Computed values

compound	space group	method	mean interatomic distance between cadmium and its 4 nearest neighbouring atoms [Å]
ordered Cd$_{0.75}$Zn$_{0.25}$S$_{0.75}$Se$_{0.25}$	Pm, monoclinic	HSE	2.567